Simulation summary

We ran HSE06 on PbSnGe2Si2 [P-1] and found that its unit cell volume (Z = 2) is 313.2 Å³.